Calculations on K2ClF in P4/mmm with DFT-LDA yield a unit cell volume (Z = 1) of 95.55 Å³.